Crystal & Space group & Theory & Result \\
\hline
Sb$_2$Se$_2$Te & R$\bar{3}$m & PBEsol+D3(BJ) & unit-cell volume (hexagonal axes) 406.3 Å³; number of atoms in the cell 15 \\
BaZn & Pm$\bar{3}$m & DFT-r2SCAN & unit-cell volume 68.03 Å³; number of atoms in the cell 2 \\
SnSiO$_4$ & I4$_1$md & rigid-ion Morse (force field) & unit-cell volume 245.0 Å³; number of formula units Z 4 \\
SrPtCu$_2$ & Pmmn & DFT-r2SCAN & unit-cell volume 160.1 Å³; number of atoms in the cell 8 \\
Zn$_4$GeSiO$_8$ & I$\bar{4}$ & DFT-PBE & unit-cell volume 340.7 Å³; number of atoms in the cell 28; volume per atom 12.17 Å³ \\
Ta$_2$Ru & Fmmm & DFT (LDA) & unit-cell volume (12 atoms) 190.1 Å³ \\
In3Ga2PAs4 & Imm2 & r²SCAN+SOC & unit-cell volume 510.9 Å³; number of formula units Z 2 \\
Ta$_2$HfW$_5$ & P$\bar{4}$m2 & revTPSS & unit-cell volume 133.1 Å³; number of formula units Z 1 \\
NaSnVO$_4$ & Cmcm & r²SCAN+rVV10 & unit-cell volume 415.5 Å³; number of formula units Z 4 \\
Cs$_2$PbO$_2$ & P$\bar{1}$ & DFT-HSE06 & unit-cell volume (Z = 4) 591.5 Å³ \\
SrRh(BO$_3$)$_2$ & R$\bar{3}$ & DFT-r2SCAN & unit-cell volume (hexagonal axes, 30 atoms) 341.4 Å³ \\
BiRhTe & P213 & DFT-PBE & unit-cell volume (Z = 4) 288.2 Å³; volume per atom 24.02 Å³ \\